First-principles data

ZnGa2SiAs4 (space group I-42m); r2SCANh; optical permittivity ε_opt: 10.47; frequency of the lowest Γ-point optical mode: 84 cm^-1; frequency of the highest optical mode at the Γ point (LO–TO splitting included): 401 cm^-1
KMoO₂(PO₄) (space group Fddd); HSE; optical permittivity ε_opt: 2.83; refr. index: 1.68; double refraction: 0.100; sub-gap reflectivity R: 0.065; clamped-ion polarisability: 12.1 Å³ per formula unit
pyrochlore Bi₂Pt₂O₇; r²SCAN (remark: has imaginary modes); optical permittivity ε_opt: 8.57; ε_ion: 25.7; refr. index: 2.93; double refraction: 0.000; sub-gap reflectivity R: 0.241; clamped-ion polarisability: 24.2 Å³ per formula unit
La₂WN₄ (space group Fddd); HSE; optical permittivity ε_opt: 6.01; refr. index: 2.45; double refraction: 0.074; sub-gap reflectivity R: 0.177; clamped-ion polarisability: 17.8 Å³ per formula unit